Simulation summary

| Formula | Symmetry | Theory | Maximum effective transverse piezoelectric coefficient e31,f [C/m2] | (e31,f²/ε)_max [GPa] |
|---|---|---|---|---|
| Sr3FeMoO7 | I4mm | r2SCAN+U and PBEsol+U | 2.82 | 12.8 |
| LiMnO4·3H2O | P63mc, no. 186 | r2SCAN+rVV10 and r2SCAN | 0.08 | 0.11 |